formula  symmetry  case  theory  result
intermetallic Cu$_{4}$CdAl  C2/m  -  HSE06  DOS within ~0.2 eV of E$_{F}$ 0.222 states/eV per atom
rubidium silver chloride (Rb$_{2}$AgCl$_{3}$)  Pnma  (101) slab, Rb termination above Cl, Cl and Cl, from the bulk band edges  HSE06  surface ionization potential 5.56 eV
calcium iron nitride (Ca$_{3}$Fe$_{3}$N$_{5}$)  P-1  (10-1) slab, Ca termination above Fe  r2SCAN  local magnetic moment of the topmost Fe atoms 1.81 μB
cesium potassium lead oxide (CsKPbO$_{3}$)  Cmcm  -  r2SCAN  modulus of the potassium nuclear quadrupole coupling e²Qq/h 2.50 MHz; maximum potassium nuclear quadrupole resonance (NQR) frequency 1.32 MHz; EFG tensor eigenvalue V$_{zz}$ for Pb -14.5 ×10²¹ V/m²; η$_{Q}$(Pb) 0.99
SrAg2Au  Cmcm  -  r2SCAN  stiffness coefficient c$_{44}$ 17.5 GPa; stiffness coefficient c$_{55}$ 33.1 GPa; stiffness coefficient c$_{66}$ 20.0 GPa
Pd5In2Al  Pbam  -  r2SCAN  Re(ε) at 633 nm -8.9; imaginary relative permittivity (2nk) at 633 nm 12
Ag4 O4 S1 Te1(100) surface  P2$_{1}$3  another cut  r2SCAN  surface formation energy 0.46 J/m^2
rhodium platinum zinc oxide (RhPt$_{2}$ZnO$_{6}$)  Cmmm  Cl$_\text{O}$ defect (4-fold site), 1 in 18  PBEsol  DOS within ~0.4 eV of E$_{F}$ 0.288 states/eV per atom; M$_{tot}$ per cell 0.000 μB; maximum spin magnetic moment on a single atom 0.000 μB
yttrium iridium germanide (Y$_{2}$Ir$_{3}$Ge$_{5}$)  Cmc2$_{1}$  193Ir Mössbauer spectrum  r2SCAN  ⟨δ⟩ relative to Ir metal 0.21 mm/s
intermetallic La$_{2}$Cu$_{3}$Zn$_{2}$  C2/m  -  r2SCAN  ω$_{p}$ 3.33 eV; rms Fermi velocity ⟨v_F²⟩^(1/2) 3.56 ×10⁵ m/s; electrical resistivity times electron MFP 17.2 ×10⁻¹⁶ Ω m²; smallest intraband plasma frequency 2.72 eV; Drude plasma energy (maximum over directions) 4.01 eV; best-axis ρλ 13.0 ×10⁻¹⁶ Ω m²
Ca4 N1 Sb1 Te1  Cmcm  at 600 K  r2SCAN+rVV10  phonon frequency at 50% of cumulative κ$_{lat}$ (grain size 100 nm) 59 cm⁻¹; phonon frequency at 90% of cumulative κ$_{lat}$ (grain size 100 nm) 266 cm⁻¹
F6 Fe4 O1  P-1  -  r2SCAN+U  average partial charge on iron by Bader partitioning 1.56 e; average partial charge on oxygen by Bader partitioning -1.36 e; average partial charge on fluorine by Bader partitioning -0.82 e